When Cd5S3Se2 (space group Cm) is calculated with Stillinger-Weber (force field), the conventional cell volume is 518.9 Å³ and the number of atoms in the cell is 20.
When monoclinic GaAl₄P₄As (space group Cm, No. 8) is calculated with DFT-r2SCAN, the conventional cell volume is 417.8 Å³, the number of formula units Z is 2 and the volume per atom is 20.89 Å³.
We ran DFT-PBEsol on rhombohedral Cd₂HgZn₂Se₅ (space group R3m, No. 160) and found that its conventional cell volume (hexagonal axes) is 776.1 Å³ and its number of atoms in the cell is 30.
When monoclinic Pt₃P₇ (space group P2₁/c, No. 14) is calculated with r2SCAN+rVV10, the conventional cell volume (60 atoms) is 936.6 Å³ and the volume per atom is 15.61 Å³.
When tetragonal MgRh₂CoC (space group P4/mmm, No. 123) is calculated with SevenNet-l3i5 (machine-learned potential), the conventional cell volume (Z = 1) is 63.34 Å³ and the volume per atom is 12.67 Å³.
When tetragonal BST50 (space group I4mm, No. 107) is calculated with DFT-PBE, the conventional cell volume (20 atoms) is 256.4 Å³.
When rhombohedral Cd₅HgSSe₅ (space group R3, No. 146) is calculated with r2SCAN0, the conventional cell volume (hexagonal axes, Z = 3) is 1008 Å³ and the volume per atom is 28.01 Å³.
We ran SG4 on rhombohedral RuZrWN₂ (space group R3m, No. 160) and found that its conventional cell volume (hexagonal axes) is 177.0 Å³, its number of atoms in the cell is 15 and its volume per atom is 11.80 Å³.
We ran DFT-r2SCAN on orthorhombic CoNi (space group Pbcm, No. 57) and found that its conventional cell volume (Z = 4) is 84.64 Å³.
We ran DFT-r2SCAN on cubic Ru₂CrSb (space group Fm-3m, No. 225) and found that its conventional cell volume (Z = 4) is 239.2 Å³.
When orthorhombic La₂FeGe₄ (space group Amm2, No. 38) is calculated with DFT-HSE06 (remark: doubtful), the conventional cell volume is 314.6 Å³ and the number of formula units Z is 2.
We ran DFT-PBEsol on tetragonal Rb₂Mg₂AsSb (space group P4mm, No. 99) and found that its conventional cell volume is 184.4 Å³ and its number of atoms in the cell is 6.
We ran optB88-vdW on fcc ruthenium and found that its conventional cell volume (4 atoms) is 56.17 Å³ and its volume per atom is 14.04 Å³.
We ran r2SCAN+rVV10 on rhombohedral Rb₃Au₃Bi₂ (space group R-3m, No. 166) and found that its conventional cell volume (hexagonal axes) is 793.0 Å³, its number of formula units Z is 3 and its volume per atom is 33.04 Å³.
When monoclinic HfMnAu₆ (space group C2/m, No. 12) is calculated with DFT-r2SCAN, the conventional cell volume is 280.5 Å³ and the number of formula units Z is 2.
We ran DFT-PBEsol on cubic Fe₇Ni (space group Im-3m, No. 229) and found that its conventional cell volume is 175.2 Å³ and its number of formula units Z is 2.
When monoclinic Ag₂SiSe₃ (space group P2₁/c, No. 14) is calculated with DFT-PBEsol, the conventional cell volume (Z = 4) is 558.0 Å³ and the volume per atom is 23.25 Å³.
When hexagonal AuZn (space group P6₃/mmc, No. 194) is calculated with DFT (LDA), the conventional cell volume (4 atoms) is 69.68 Å³ and the volume per atom is 17.42 Å³.
When InAlSb2 (space group P3m1) is calculated with PET-OMAD-S+D3(BJ) (machine-learned potential), the conventional cell volume is 122.4 Å³ and the number of atoms in the cell is 4.
We ran DFT-r2SCAN on orthorhombic Au₂TlBi (space group Amm2, No. 38) and found that its conventional cell volume is 192.4 Å³ and its number of atoms in the cell is 8.
When C15 KBi₂ is calculated with DFT (LDA), the conventional cell volume is 811.5 Å³ and the number of formula units Z is 8.
When hexagonal BaCaOSe (space group P6₃mc, No. 186) is calculated with DFT (LDA), the conventional cell volume is 206.7 Å³, the number of formula units Z is 2 and the volume per atom is 25.84 Å³.
When tetragonal Li₂ICl (space group P4/mmm, No. 123) is calculated with DFT-PBEsol, the conventional cell volume is 86.42 Å³, the number of atoms in the cell is 4 and the volume per atom is 21.61 Å³.
We ran r2SCAN+D3(BJ) on monoclinic Nb₂MoWSe₈ (space group Pm, No. 6) and found that its conventional cell volume is 253.7 Å³, its number of atoms in the cell is 12 and its volume per atom is 21.14 Å³.